First-principles data

With r2SCAN+rVV10, we obtain for K2AgBi (space group Cmcm) an energy above hull of 0.0 meV/atom, a cohesive energy of 2.29 eV/atom, a density of 4.72 g/cm³ and a formation energy with spin-orbit coupling of -0.386 eV/atom. Calculations on the 121Sb Mössbauer spectrum of AuSbP2F12 (space group P21/c) with r2SCAN+rVV10 yield an isomer shift against InSb (Sb) of 9.91 mm/s, a quadrupole coupling (Sb) of -0.58 mm/s, a field gradient Vzz (Sb) of 1.33 ×10²¹ V/m² and a field gradient's asymmetry (Sb) of 0.85. Calculations on Mg$_{6}$S$_{2}$SeTe$_{3}$ (space group P3m1) with r2SCANh yield a computed smallest direct gap of 2.672 eV. With r2SCAN meta-GGA, we obtain for Ba$_{6}$Au$_{2}$In (space group Immm) a net spin moment (with spin-orbit coupling) of 0.42 μB per formula unit. Calculations on Ra$_{3}$GaN$_{3}$ (space group P6$_{3}$/m) with r2SCAN meta-GGA yield a shear modulus of 16 GPa and a Young's modulus of 42 GPa. With GAM, we obtain for Ir2Co3Ag (space group Pmm2) a magnetic moment of 0.99 μB per atom. With r2SCAN+rVV10, we obtain for a-SiC:H (11 at.% Si, 52 at.% C and 37 at.% H, 1.723 g/cm3) (remark: a learned potential made the glass) a pressure of 1.6 GPa. Calculations on Sr4Se3S (space group R-3m) (at 300 K) with r2SCAN+rVV10 yield a median free path (heat carriers) of 33 nm, a median speed (heat carriers) of 2.2 km/s and a median lifetime (heat carriers) of 15 ps. Calculations on WNi8 (space group I4/mmm) with r2SCAN meta-GGA yield a shear modulus of 101 GPa, a Young's modulus of 265 GPa, a Poisson ratio of 0.32, a density of 11 g/cm³, a hydrostatic bulk modulus of 241 GPa and a universal anisotropy index of 1.1. Calculations on OsTeSe (space group Pmn2$_{1}$) with DFT (PBEsol) (remark: doubtful) yield a static dielectric constant of 26.1. Calculations on the GaN/In$_{0.0625}$Al$_{0.5}$Ga$_{0.4375}$N heterojunction, pseudomorphic on GaN(0001) with HSE06 + spin-orbit coupling yield an electron barrier from the first layer into the second of 0.356 eV, a computed first layer's gap of 3.223 eV and a computed second layer's gap of 3.799 eV. With r2SCAN meta-GGA, we obtain for Ni$_{3}$InSn (space group R$\bar{3}$m) a computed band gap of 0.00 eV.